CaMnSn (P-62m, #189) / DFT-r2SCAN / crystallographic density Dx: 4.82 g/cm³ / energy relative to competing phases: 59 meV per atom / cohesive energy: 3.34 eV atom⁻¹ / D(EF): 0.06 per eV per atom
Si2CO2 (Cmc21, #36) / r²SCAN+rVV10 / crystallographic density Dx: 2.95 g/cm³ / energy relative to competing phases: 164 meV per atom / cohesive energy: 6.41 eV atom⁻¹
amorphous Ga13Te69Se18 / r²SCAN+rVV10 (remark: a learned potential made the glass) / mass density ρm: 5.47 g/cm³
amorphous Ni49Fe40Hf11 / DFT-r2SCAN (remark: a learned potential made the glass) / dens.: 9.502 g/cm³ / mean coordination: 12.2 / average bond distance: 2.588 Å / formation energy: -0.0650 eV atom⁻¹
MgAu2SiSe4 (I-42m, #121) / DFT-PBEsol / crystallographic density Dx: 6.452 g/cm³ / mean nearest-neighbour (NN) spacing: 2.417 Å / lattice constant a: 5.845 Å / average Au-site bond length (4 nearest neighbors): 2.576 Å
potassium metatitanate (Cmcm, #63) / r²SCAN+rVV10 / crystallographic density Dx: 3.09 g/cm³ / energy relative to competing phases: -61 meV per atom / cohesive energy: 5.25 eV atom⁻¹ [expt.: density = 3.1 g/cm³ (orthorhombic, 298 K)]
AgRuF4 (P21/c, #14) / LAK / crystallographic density Dx: 5.78 g/cm³
Mg2Hg2Se3Te (R3m) / DFT-PBEsol / crystallographic density Dx: 5.844 g/cm³ / mean nearest-neighbour (NN) spacing: 2.626 Å / lattice constant a: 4.357 Å / unit cell dimension c: 42.22 Å / average Mg-site bond length (4 nearest neighbors): 2.607 Å
NiPd3In2 (P-3m1, #164) / DFT-r2SCAN / crystallographic density Dx: 10.59 g/cm³ / mean nearest-neighbour (NN) spacing: 2.678 Å / lattice constant a: 4.477 Å / unit cell dimension c: 5.490 Å / average Pd-site bond length (14 nearest neighbors): 2.935 Å
LiSrAlN2 (P21/c, #14) / DFT-r2SCAN / crystallographic density Dx: 3.89 g/cm³ / energy relative to competing phases: 40 meV per atom / cohesive energy: 4.39 eV atom⁻¹
BaMnSc2S5 (P63/mmc) / DFT-r2SCAN / crystallographic density Dx: 3.32 g/cm³ / energy relative to competing phases: 244 meV per atom / cohesive energy: 4.93 eV atom⁻¹ / D(EF): 0.15 per eV per atom
AcTaO4 (Cmc21, #36) / DFT-r2SCAN / crystallographic density Dx: 9.17 g/cm³ / energy relative to competing phases: -85 meV per atom / cohesive energy: 7.31 eV atom⁻¹
MnCu4Au5 (P4/mmm) / DFT-r2SCAN / crystallographic density Dx: 14.4 g/cm³
Fe2Rh5Pd (I4/mmm, #139) / DFT-r2SCAN / crystallographic density Dx: 11.16 g/cm³ / mean nearest-neighbour (NN) spacing: 2.675 Å / lattice constant a: 5.385 Å / unit cell dimension c: 7.518 Å / average Pd-site bond length (12 nearest neighbors): 2.681 Å
amorphous Si19In14As7Se60 / r²SCAN+rVV10 (remark: a learned potential made the glass) / dens.: 4.112 g/cm³ / Young's modulus E: 18.925 GPa / mean coordination: 2.897 / average bond distance: 2.446 Å / formation energy: -0.407 eV atom⁻¹
amorphous Zr0.3333O0.6667 / r²SCAN+rVV10 (remark: a learned potential made the glass) / mass density ρm: 5.54 g/cm³